Calculated properties

Crystal & Symmetry & Functional & Result \\
\hline
CdCN2 & R-3m & HSE06 & conventional cell volume (hexagonal axes) 159.9 Å³; number of atoms in the cell 12 \\
BaLaCrTiO$_{6}$ & F-43m & r2SCAN+U & conventional cell volume (Z = 4) 488.8 Å³ \\
RbLiCl$_{2}$ & Cmcm & r2SCAN & conventional cell volume (16 atoms) 428.5 Å³ \\
CeAgAuGa$_{2}$ & P4/nmm & SevenNet-0 (machine-learned potential) & conventional cell volume (10 atoms) 211.1 Å³ \\